Simulation summary

* Li2Pt5Al (Pbam): r2SCAN volume of the conventional unit cell 223.5 Å³, number of formula units Z 2, volume per atom 13.97 Å³